## Sr4PbCl10 (I4/m)
DFT-HSE06 results
theoretical band gap: 5.72 eV

## monoclinic Ta2Ni2Zn3 (C2/m)
DFT-r2SCAN results
density: 11.52 g/cm³
mean distance to the nearest neighbour: 2.430 Å
lattice constant a: 8.789 Å
lattice constant b: 3.921 Å
lattice constant c: 6.096 Å
β of the conventional cell: 112.1 °

## orthorhombic Fe5Pt4Co (Pmmm)
DFT-PBEsol results
formation energy: -0.16 eV per atom

## rhombohedral SrGa2As2O7 (R32), Si_Ga defect, at the defect's most favorable μ limit
r2SCAN with HSE06 band edges results
remark: further charges may be stable; The perfect crystal gains by a distortion that a defect or a carrier set off in another calculation, so it is probably unstable at 0 K, and these numbers are for the undistorted form
formation energy with Fermi level at valence band top (charge +1): -2.21 eV

## tetragonal BaInGeF (P4/nmm)
r2SCAN+rVV10 results
mean on site force constant (Ba): 81 N/m
mean on site force constant (In): 91 N/m
mean on site force constant (Ge): 83 N/m
mean on site force constant (F): 55 N/m

## VSn2S3Se3 (R3)
r2SCAN+D3(BJ) results
lowest optical phonon at the zone centre (negative if imaginary): 57.32 cm⁻¹

## monoclinic PdAgAu4 (C2/m)
DFT-r2SCAN results
remark: elastically unstable
elastic constant (C44): 17.9 GPa
elastic constant (C55): 36.0 GPa
elastic constant (C66): 30.4 GPa
elastic constant (C15): -11.1 GPa
elastic constant (C25): 32.4 GPa
elastic constant (C35): -2.6 GPa

## monoclinic Sc2GaAlN4 (C2/m)
DFT-PBEsol results
theoretical widest gap near the Fermi level: 1.064 eV
theoretical gap between filled and empty levels: 1.064 eV

## Sr2GeSe4 (Ama2), at 300 K
r2SCAN+rVV10 results
lattice thermal conductivity: 0.61 W/(m K)
isotopically pure lattice thermal conductivity: 0.62 W/(m K)
lattice thermal conductivity in 100 nm grains: 0.54 W/(m K)
lattice thermal diffusivity: 0.44 mm²/s
isochoric heat capacity: 1.38 MJ/(m³ K)
heat capacity weighted anharmonic linewidth percent of frequency: 3.6

## trigonal BaCa2Sb2 (P-3m1)
DFT-PBEsol results
lowest optical phonon at the zone centre (negative if imaginary): 71.60 cm⁻¹
mean electronic relative permittivity: 8.196
long-wavelength refractive index (mean over directions): 2.863

## monoclinic C10H10Cl2N2 (C2/c)
r2SCAN with spin–orbit coupling results
r2SCAN gap with the coupling: 2.09 eV

## orthorhombic Mg2ZnAs2 (Ibam)
DFT-r2SCAN results
mean Bader charge (Mg): 1.63 e
mean Bader charge (Zn): 0.34 e
mean Bader charge (As): -1.80 e

## cubic MgTiIrGa (F-43m)
DFT-r2SCAN results
bulk over shear modulus: 2.55
longitudinal sound speed: 5.14 km/s
transverse sound speed: 2.61 km/s
mean sound speed: 2.92 km/s
Debye temperature: 354 K
minimum lattice thermal conductivity: 0.95 W/(m K)

## orthorhombic Ca2ZnO3 (Cmc21), Li_Zn defect
DFT-HSE06 results
transition level above valence band (+1/-1): 1.05 eV
transition level below conduction band (+1/-1): 3.02 eV

## monoclinic TiV2W2 (P21/m)
DFT-r2SCAN results
elastic constant (C46): -22.2 GPa

## rhombohedral MgThGe3O9 (R-3)
DFT-r2SCAN results
density: 6.58 g/cm³
energy above competing phases: 17 meV/atom
cohesive energy: 5.71 eV/atom

## rhombohedral potassium tetraselenoantimonate (K3SbSe4) (R3c), hole-type charge carriers
HSE06 with spin–orbit coupling results
Seebeck coefficient at 900 K (doping 1e+18 per cm³): 741 μV/K
Seebeck coefficient at 900 K (doping 1e+19 per cm³): 543 μV/K
Seebeck coefficient at 900 K (doping 1e+20 per cm³): 347 μV/K
Seebeck coefficient at 900 K (doping 1e+21 per cm³): 162 μV/K

## hexagonal Hf2GeN (P63/mmc), Cl_i defect
DFT-r2SCAN results
remark: with the framework broken
binding energy of one added Cl atom: -1.58 eV

## tetragonal Cu2MgTiSe4 (I-42m)
DFT-r2SCAN results
mean Bader basin volume (Cu): 15.3 Å³
mean Bader basin volume (Mg): 6.9 Å³
mean Bader basin volume (Ti): 11.6 Å³
mean Bader basin volume (Se): 33.4 Å³

## hexagonal TmNiP (P63/mmc)
DFT-r2SCAN results
permittivity at 633 nm (ε1): -0.67
permittivity at 633 nm (ε2): 17

## triclinic Ca6Al3Si8N18 (P1)
DFT-r2SCAN results
gap slope with pressure: -7.3 meV/GPa
theoretical gap slope with log volume: 1.20 eV
theoretical least direct gap slope with log volume: 1.31 eV
hydrostatic bulk modulus: 164 GPa

## (100)-oriented monoclinic Cs2Ge2Se5 surface (C2/c), Se-terminated, with Se and Cs beneath, from the bulk band edges
DFT-HSE06 results
surface electron affinity: 2.88 eV

## orthorhombic MgNi14Cu (Amm2)
DFT-r2SCAN results
quadrupole coupling size (Cu): 20.0 MHz
highest NQR line (Cu): 10.1 MHz

## Rb2NiP2 (Cmcm)
r2SCAN+rVV10 results
electrons per atom (filled shells, Rb 4p): 6.0
band centre from the valence band top (filled shells, Rb 4p): -12.65 eV
electrons per atom (filled shells, Ni 3d): 8.9
band centre from the valence band top (filled shells, Ni 3d): -1.59 eV
electrons per atom (filled shells, P 3p): 4.0
band centre from the valence band top (filled shells, P 3p): -3.30 eV